Simulation summary

Task: estimate the r²SCAN+rVV10 result for Cs5SiP3 in Pnma.
Answer: convex hull distance ΔE_hull 0.0 meV/atom, atomisation energy per atom 2.73 eV atom⁻¹ and calculated density 4.05 g/cm^3

Q: What does r²SCAN give for K10SrSi12 in I-43m?
A: The electron occupation of the 3p subshell per potassium atom is 6.0, the centroid of the occupied K 3p PDOS (E_VBM = 0) is -14.68 eV, the electron occupation of the 3p subshell per silicon atom is 3.2 and the centroid of the occupied Si 3p PDOS (E_VBM = 0) is -1.64 eV.

Q: What does r²SCAN give for La5Ag4Sn in P4/mmm?
A: The minimum La–Ag interatomic distance is 3.25 Å and the minimum La–Sn interatomic distance is 3.41 Å.

Q: What does r²SCAN give for the (001) surface of SmMn2Si2 in I4/mmm (ending in half a plane of Sm over Si)?
A: The displacement of surface samarium atoms away from the middle of the slab is -0.24 Å.

Q: What does r²SCAN give for Dy3Ga4 in Immm?
A: The E_form is -0.8 eV atom⁻¹.

Q: What does r²SCAN give for Hf4Co7Si6 in Im-3m?
A: The average Bader volume of Hf is 12.3 Å^3, the average Bader volume of Co is 12.7 Å^3 and the average Bader volume of Si is 14.2 Å^3.

Task: estimate the r²SCAN+rVV10 result for actinium bromide in P63/m.
Answer: convex hull distance ΔE_hull 0.0 meV/atom, atomisation energy per atom 4.46 eV atom⁻¹, calculated density 5.82 g/cm^3 and heat of formation with spin-orbit effects included -2.385 eV atom⁻¹
Measurements on AcBr3 (P63/m) find a density of 5.85 g/cm³ (298 K).

Task: estimate the r²SCAN+U+rVV10 result for CsKFe2I8 in C2/m.
Answer: magnetic moment 0.0 μB/atom

Q: What does HSE06 with r²SCAN's spin-orbit shift give for 1L-MoSi2N4/1L-WSTe?
A: The calculated band gap E_g of WSTe is 1.649 eV and the calculated band gap E_g of MoSi2N4 is 2.396 eV.

Q: What does HSE06 give for As substituting for S in Cu2GeS2Te in Imm2 (1 in 10)?
A: The calculated maximum gap around the Fermi energy is 0.784 eV and the calculated electronic gap between occupied and empty levels is 0.000 eV.

Q: What does r²SCAN+rVV10 give for the Rh (111)/Pd-terminated PdCoO2 (0001) (delafossite type) interface?
A: The work of separation is 4.53 J m-2, the work of adhesion W_ad (at most 2γ_metal) is 4.53 J m-2, the equilibrium wetting angle θ_eq is 46 deg and the interfacial separation is 2.27 Å.

Q: What does PBEsol give for Ru2BC in P-6m2 (3 + 3 superlattice)?
A: The density of states within about 0.4 eV of the Fermi energy is 0.368 states/eV per atom.

Q: What does r²SCAN+rVV10 give for La4BiPTe2 in P2/m?
A: The cell volume per atom is 33 Å³/atom.

Task: estimate the r²SCAN + spin-orbit coupling result for holes in cubic perovskite NdAlO3 in Pm-3m.
Answer: Seebeck coefficient at 600 K and a carrier concentration of 1e+18 cm⁻³ 741 uV/K, Seebeck coefficient at 600 K and a carrier concentration of 1e+19 cm⁻³ 543 uV/K, Seebeck coefficient at 600 K and a carrier concentration of 1e+20 cm⁻³ 347 uV/K and Seebeck coefficient at 600 K and a carrier concentration of 1e+21 cm⁻³ 169 uV/K

Task: estimate the PBEsol+DMFT at 600 K with U = 13 eV, paramagnetic result for ZnNi2O4 in I41/amd (u: 13.0, double counting: following, bands: pbesol, kelvin: 600).
Answer: paramagnetic DMFT band gap 0.0 eV, maximum persistent local magnetic moment along one axis in the paramagnetic state (DMFT) 1.09 μ_B and maximum DMFT instantaneous local moment √⟨m_z²⟩ 1.48 μ_B

Task: estimate the HSE06 + spin-orbit coupling result for TeSeO in P21/m.
Answer: undoped electrical conductivity over relaxation time along the best-conducting direction at 900 K 0.00024 ×10¹⁸ per Ω m s, intrinsic conductivity per relaxation time σ/τ at 900 K along the second most conductive axis 7.1e-05 ×10¹⁸ per Ω m s and undoped conductivity-to-relaxation-time ratio in the third most conductive principal direction at 900 K 3.4e-05 ×10¹⁸ per Ω m s